DFT results

Crystal, Space group, Case, Method, Result
monoclinic chromium bismuth telluride (CrBi4Te7), C2/m, (010) in-plane biaxial strain of -0.8%, PBEsol, longest center-to-vertex distance in the Te coordination polyhedron 3.317 angstrom; out-of-plane strain normal to (010) 0.730 %
orthorhombic scandium hafnium telluride (Sc2HfTe4), Cmmm, -, r2SCAN, longest center-to-vertex distance in the Te coordination polyhedron 2.950 angstrom
monoclinic vanadium nickel telluride (VNi2Te6), C2/m, external pressure of 6 GPa, rVV10, longest center-to-vertex distance in the Te coordination polyhedron 2.699 angstrom; relative change in volume ΔV/V0 -11.35 %